Calculated properties

CoFeMgP2 (I-4m2) by DFT-r2SCAN -> bare intraband plasma frequency ħω_p 3.60 eV, lowest bare plasma energy over all polarisations 3.55 eV, lowest-energy plasmon 21.27 eV, −ε_1/ε_2 at 633 nm 0.25, total solar absorptance of an opaque surface 50 %, luminous transmittance of a 10 nm thick film 34 %
Nb2SnTa (P4_2/mmc) by DFT-r2SCAN -> bare intraband plasma frequency ħω_p 3.52 eV, total solar absorptance of an opaque surface 41 %, luminous transmittance of a 10 nm thick film 19 %, average interband dielectric loss factor ε″ over the 800–2500 nm band 42